First-principles data

Formula & Symmetry & Functional & Result \\
\hline
CsK$_2$Sb & Fm$\bar{3}$m, cubic & r²SCAN+rVV10 & rms atomic displacement of cesium per Cartesian direction at 298 K 0.214 Å; rms atomic displacement of potassium per Cartesian direction at 298 K 0.177 Å; rms atomic displacement of antimony per Cartesian direction at 298 K 0.139 Å \\
SrYCuTe2Se & Cmcm, No. 63 & r²SCAN+rVV10 & rms atomic displacement of strontium per Cartesian direction at 298 K 0.113 Å; rms atomic displacement of yttrium per Cartesian direction at 298 K 0.093 Å; rms atomic displacement of copper per Cartesian direction at 298 K 0.131 Å; rms atomic displacement of tellurium per Cartesian direction at 298 K 0.095 Å; rms atomic displacement of selenium per Cartesian direction at 298 K 0.092 Å \\
Ga3O3(AsO4) & R3m & DFT-r2SCAN & rms atomic displacement of gallium per Cartesian direction at 298 K 0.069 Å; rms atomic displacement of arsenic per Cartesian direction at 298 K 0.069 Å; rms atomic displacement of oxygen per Cartesian direction at 298 K 0.098 Å \\
K$_2$AuP & Cmcm, orthorhombic & r²SCAN+rVV10 & rms atomic displacement of potassium per Cartesian direction at 298 K 0.163 Å; rms atomic displacement of gold per Cartesian direction at 298 K 0.137 Å; rms atomic displacement of phosphorus per Cartesian direction at 298 K 0.136 Å \\
Ca$_2$CrSbO$_6$ & P2$_1$/m, monoclinic & r²SCAN+U & rms atomic displacement of calcium per Cartesian direction at 298 K 0.078 Å; rms atomic displacement of chromium per Cartesian direction at 298 K 0.056 Å; rms atomic displacement of antimony per Cartesian direction at 298 K 0.049 Å; rms atomic displacement of oxygen per Cartesian direction at 298 K 0.077 Å \\
NdAlGe$_2$O$_7$ & P2$_1$/c, monoclinic & DFT-r2SCAN & rms atomic displacement of neodymium per Cartesian direction at 298 K 0.064 Å; rms atomic displacement of aluminum per Cartesian direction at 298 K 0.066 Å; rms atomic displacement of germanium per Cartesian direction at 298 K 0.061 Å; rms atomic displacement of oxygen per Cartesian direction at 298 K 0.085 Å \\
cubic Ti$_2$C & - & DFT-r2SCAN & rms atomic displacement of titanium per Cartesian direction at 298 K 0.061 Å; rms atomic displacement of carbon per Cartesian direction at 298 K 0.067 Å \\
Y$_6$ZrO$_{12}$ & R$\bar{3}$, rhombohedral & DFT-r2SCAN & rms atomic displacement of yttrium per Cartesian direction at 298 K 0.065 Å; rms atomic displacement of zirconium per Cartesian direction at 298 K 0.060 Å; rms atomic displacement of oxygen per Cartesian direction at 298 K 0.078 Å \\
InVO$_4$ & Pnc2, orthorhombic & DFT-r2SCAN & rms atomic displacement of indium per Cartesian direction at 298 K 0.069 Å; rms atomic displacement of vanadium per Cartesian direction at 298 K 0.071 Å; rms atomic displacement of oxygen per Cartesian direction at 298 K 0.086 Å \\
Ba$_2$Cu$_2$ZrSe$_5$ & C2/m, monoclinic & r²SCAN+rVV10 & rms atomic displacement of barium per Cartesian direction at 298 K 0.110 Å; rms atomic displacement of copper per Cartesian direction at 298 K 0.122 Å; rms atomic displacement of zirconium per Cartesian direction at 298 K 0.102 Å; rms atomic displacement of selenium per Cartesian direction at 298 K 0.097 Å \\
LaFeAsO & P4/nmm, tetragonal & DFT-r2SCAN & rms atomic displacement of lanthanum per Cartesian direction at 298 K 0.076 Å; rms atomic displacement of iron per Cartesian direction at 298 K 0.090 Å; rms atomic displacement of arsenic per Cartesian direction at 298 K 0.086 Å; rms atomic displacement of oxygen per Cartesian direction at 298 K 0.084 Å \\
La2AgGaSe5 & Cmc21 & r²SCAN+rVV10 & rms atomic displacement of silver per Cartesian direction at 298 K 0.163 Å; rms atomic displacement of lanthanum per Cartesian direction at 298 K 0.099 Å; rms atomic displacement of gallium per Cartesian direction at 298 K 0.102 Å; rms atomic displacement of selenium per Cartesian direction at 298 K 0.101 Å \\